crystal, symmetry, system, theory, remark, result
AlGaBaLiNaO2N2, P2/m, -, r²SCAN, -, magnetic moment 0.0 μB/atom
erbium hydroxide (Er(OH)3), P63/m, -, r²SCAN, -, electron density of states mass 0.57 m_e; effective density of conduction states at 300 K 1.1e+19 per cm³; distance to the next conduction band 1.97 eV; hole mass 1.2 m_e; hole density of states mass 1.4 m_e; effective density of valence states at 300 K 4.1e+19 per cm³
rutile tin dioxide, -, substitutional F on the O site adjacent to a vacant Sn site (F_O–Vac_Sn), r²SCAN, F_O–v_Sn can rearrange into a lower defect; v_Sn(-4) may not be converged; v_Sn can rearrange into a lower defect, binding energy (positive if they attract) (F_O(+1) + v_Sn(-4) → F_O–v_Sn(-3)) 2.77 eV
aluminum thiophosphate (AlPS4), P-1, -, r2SCAN+rVV10, -, distance to the next valence band 0.06 eV
Nb5Ba16N19, P-1, -, r²SCAN, -, bulk over shear modulus 2.65; longitudinal sound speed 3.99 km/s; transverse sound speed 2.00 km/s; mean sound speed 2.24 km/s; Debye temperature 241 K; minimum lattice thermal conductivity 0.58 W/(m K)
Rb2CaMgBi2, P-4m2, "neutral Rb-on-Ca antisite, 24-atom cell, from the pure elements", SevenNet-0 (machine-learned potential), -, formation energy 1.8 eV
SrCaZnAs2, Cmc21, -, r²SCAN, -, band gap's slope at 300 K (by thermal expansion) 0.07 meV/K; band gap's zero point shift (by thermal expansion) 8 meV; band gap's shift at 300 K (by thermal expansion) 26 meV
Sc2Zr3Ni2, C2/m, -, r²SCAN, -, bulk modulus 94 GPa
HZO (HfZrO4), P21, -, r²SCAN, -, electron mass (along b) 1.7 m_e; electron mass (at 21° from a) 2.8 m_e; electron mass (at 21° from the normal to the ab plane) 4.4 m_e
MgNbCoIr, F-43m, -, r²SCAN, -, unscreened plasma energy of free electrons 2.68 eV; lowest plasmon 15.87 eV; sunlight absorbed by an opaque piece 47 %; daylight through a 10 nm film 16 %; mean interband ε2 from 800 to 2500 nm 27
NpO8I2, P21/c, -, r2SCAN+rVV10, -, field gradient Vzz (I) -57.8 ×10²¹ V/m²; field gradient's asymmetry (I) 0.33; quadrupole coupling size (I) 961 MHz; highest NQR line (I) 282 MHz
VNbO5, P4/nmm, -, CHGNet 0.3.0 (machine-learned potential), -, elastic constant C44 21.57 GPa; Poisson's ratio (Hill average) 0.321; longitudinal speed of sound in a polycrystal 5.115 km/s; transverse speed of sound in a polycrystal 2.626 km/s; elastic Debye temperature 361.2 K
SrTl(111) on a Sb2TeSe2(0001) substrate, -, -, r2SCAN+rVV10, this method failed a lab check: work of separation, work of separation 1.08 J/m²
Sc4PN2, Cmcm, -, r²SCAN, -, electrons outside the atoms per formula unit 0.14
AgCuSrSb2, I-4m2, -, r2SCAN+rVV10, -, unscreened plasma energy of free electrons 3.40 eV; lowest plasmon 12.78 eV; sunlight absorbed by an opaque piece 53 %; width of hyperbolic range 0.00 eV; mean interband ε2 from 800 to 2500 nm 18
GaV3N, Cmcm, -, PBEsol+DMFT at 600 K, -, "magnetic ions' share of the states at the poorer edge of the gap by DMFT, taken as 0 if there is no gap or a wide band sets it 0.00 %"
HgCd3Sb4As4, R3m, -, SOGGA, -, density of states within about 0.4 eV of the Fermi level 0.381 states/eV per atom
WRuO4N, P-421m, -, r2SCAN+rVV10, -, calculated band gap 0.5 eV
MnVSbO6, Pbcn, -, r2SCAN+U, -, electron density of states mass 0.86 m_e; effective density of conduction states at 300 K 2e+19 per cm³; distance to the next conduction band of its spin 0.00 eV; distance to the conduction bottom of the other spin 0.45 eV; hole mass 2.5 m_e; hole density of states mass 4.1 m_e
C22H24Cd2N6O14, P-1, -, r2SCAN+rVV10, -, "electrons per atom (filled shells, C 2p) 2.6; band centre from the valence band top (filled shells, C 2p) -5.29 eV; electrons per atom (filled shells, O 2p) 4.8; band centre from the valence band top (filled shells, O 2p) -3.71 eV"
Nb3Ge contact on Ge(110), -, -, r²SCAN, -, interface energy 0.67 J/m²
LuTiGa, P4/nmm, -, PBEsol, -, density of states within about 0.2 eV of the Fermi level 1.063 states/eV per atom; shear modulus (Hill average) 42.28 GPa; Young's modulus (Hill average) 109.1 GPa; elastic constant C11 120.6 GPa; elastic constant C12 84.49 GPa; elastic constant C13 52.97 GPa
IrRh5Mg4, P4/mmm, -, r²SCAN, -, nearest neighbours (Mg–Rh) 2.65 Å; nearest neighbours (Rh–Ir) 2.67 Å
Zn2S3, P21, -, r2SCAN+rVV10, -, formation energy -0.7 eV/atom